DFT results

| formula | space group | system | method | substitution energy [eV] |
|---|---|---|---|---|
| rhombohedral magnesium indium hafnium oxide MgIn₂HfO₆ | R3, rhombohedral | Ga_In center (site 1 of 2), site fraction 1/8 | r2SCAN+SOC | -0.31 |
| powellite (CaMoO₄) | - | Sn_Ca center, site fraction 1/4 | GGA-PBEsol | 4.90 |